Cr8GaGe3C4 (P-6m2); DFT-r2SCAN; unit-cell volume 187.7 Å³; number of formula units Z 1
delafossite CuCoO2; SevenNet-l3i5 (machine-learned potential); cell volume (hexagonal axes) 134.0 Å³; number of formula units Z 3
TlAgCdTe2 (I-4m2); r2SCAN+rVV10; cell volume V (10 atoms) 294.9 Å³
KAg23Ni7AuF48 (P-1); r2SCAN+U; unit cell volume (Z = 1) 1095 Å³
CoAuCu4Sn6 (C2/m); SevenNet-0 (machine-learned potential); unit cell volume 472.9 Å³; number of atoms in the cell 24
Ti2Nb (Cmcm); DFT-HSE06; cell volume V 209.8 Å³; number of atoms in the cell 12
MgTl2Cl4 (C2/m); DFT-PBEsol; unit cell volume (14 atoms) 362.1 Å³
CrMoCl6 (Fdd2); DFT-PBE; unit cell volume 1634 Å³; number of atoms in the cell 64; volume per atom 25.53 Å³
cesium hexafluoroosmate(V) (R-3m); DFT-HSE06; unit cell volume (hexagonal axes, 24 atoms) 475.3 Å³; volume per atom 19.80 Å³
CrSn2O4(PO4)2 (P2_1/c); r2SCAN+rVV10; volume of the conventional unit cell (Z = 4) 893.5 Å³; volume per atom 13.14 Å³
LiMnS2 (C2/m); MACE-MPA-0 (machine-learned potential) (remark: not the ground state; doubtful); unit cell volume 125.7 Å³; number of atoms in the cell 8
K5H4F (C2/m); HISS; unit cell volume (20 atoms) 431.7 Å³
TiAs2O6Cl2 (P-3); DFT (LDA); cell volume V 203.5 Å³; number of formula units Z 1; volume per atom 18.50 Å³
AuCu3-type LuPd3; PET-OMAD-S (machine-learned potential); cell volume 65.12 Å³; number of formula units Z 1
Tl4CuAg3S4 (I-42m); rVV10; volume of the unit cell (24 atoms) 566.3 Å³
thorium(IV) nitride (R-3m); DFT-PBE; unit cell volume (hexagonal axes) 358.1 Å³; number of atoms in the cell 21